[r2SCAN+rVV10] La3Bi2Te (Immm): enthalpy of formation = -1.5 eV/atom
[r2SCAN meta-GGA] Rb3Na2HgF9 (P-3m1, no. 164): enthalpy of formation = -2.4 eV/atom
[r2SCAN+rVV10] Mg3Si2S6 (P-31c, no. 163): enthalpy of formation = -1.2 eV/atom
[r2SCAN meta-GGA] Ni5RhIn3Sn3 (Pmm2, no. 25): enthalpy of formation = -0.3 eV/atom
[r2SCAN meta-GGA] Mg2Ge2Sb3P (C2): enthalpy of formation = -0.2 eV/atom
[r2SCAN meta-GGA] SrCu2F6 (Pnma, no. 62): enthalpy of formation = -2.6 eV/atom
[r2SCAN meta-GGA] BaWCu2 (R-3m, no. 166): enthalpy of formation = 0.6 eV/atom
[BEEF-vdW] Rb2In2(Te4O10)(TeO3)2 (P-1): enthalpy of formation = -1.3 eV/atom
[r2SCAN meta-GGA] La2Pd2Ga (P4/mbm): enthalpy of formation = -0.8 eV/atom
[DFT-LDA] monoclinic Ga2S3 (Cc): enthalpy of formation = -0.7 eV/atom [lab value: formation enthalpy = -516.3 kJ/mol (298 K)]
[HSE06 hybrid DFT] Ni5CuAl4 (P4/mmm, no. 123) (remark: doubtful: it includes the strain energy of another functional's geometry): enthalpy of formation = -0.6 eV/atom
[r2SCAN meta-GGA] KRbAuBr3F (Pm, no. 6): enthalpy of formation = -1.5 eV/atom
[RPA@r2SCAN] HfTiMnNi (P4mm, no. 99): enthalpy of formation = -0.3 eV/atom
[MS2] Cd3SnS3Se (P4/mmm, no. 123) (remark: doubtful: it includes the strain energy of another functional's geometry): enthalpy of formation = -0.5 eV/atom
[SevenNet-l3i5 (machine-learned potential)] purple gold (AuAl2): enthalpy of formation = -0.4 eV/atom [lab value: formation enthalpy = -30.2 kcal/mol, or -0.437 eV/atom (298 K)]
[r2SCAN+rVV10] MnCoAsF (Pmm2): enthalpy of formation = -1.2 eV/atom
[HSE06 hybrid DFT] CaSn2 (Cmcm, no. 63): enthalpy of formation = -0.4 eV/atom
[rev-vdW-DF2] NaSc(SeO3)2 (Pnma, no. 62): enthalpy of formation = -1.8 eV/atom
[r2SCAN meta-GGA] Ba3SrAm2Ir2O12 (P-4, no. 81): enthalpy of formation = -2.5 eV/atom
[r2SCAN meta-GGA] TiTa3Nb6 (P2_1/m, no. 11): enthalpy of formation = 0.0 eV/atom
[PET-OMat-S (machine-learned potential)] Cd3SnSe4 (I-42m, no. 121): enthalpy of formation = -0.5 eV/atom
[DFT (PBEsol)] Al2PAs (R-3m, no. 166): enthalpy of formation = -0.2 eV/atom
[r2SCAN+rVV10] CsK2TlI4 (P2/m, no. 10): enthalpy of formation = -1.4 eV/atom
[r2SCAN meta-GGA] Ni5InP (P4/mmm, no. 123): enthalpy of formation = -0.3 eV/atom
[DFT-LDA] Ag3BiTe4 (C2/m, no. 12) (remark: doubtful: it includes the strain energy of another functional's geometry): enthalpy of formation = 0.0 eV/atom
[r2SCAN meta-GGA] Ca2LaRuO6 (Pc): enthalpy of formation = -2.7 eV/atom
[PET-OMat-S (machine-learned potential)] MnTaMoIr (P-43m, no. 215): enthalpy of formation = -0.2 eV/atom
[r2SCAN+rVV10] Sr3SnO4 (Amm2, no. 38): enthalpy of formation = -2.6 eV/atom
[RPA@r2SCAN] LiRhSe2 (P-3m1): enthalpy of formation = -0.8 eV/atom
[r2SCAN meta-GGA] SrYCu2O5 (P4/mmm, no. 123): enthalpy of formation = -2.1 eV/atom
[r2SCAN meta-GGA] Nb3In (P4/mmm, no. 123): enthalpy of formation = -0.1 eV/atom
[r2SCAN+rVV10] OsBr2F2 (Cmmm, no. 65): enthalpy of formation = -1.1 eV/atom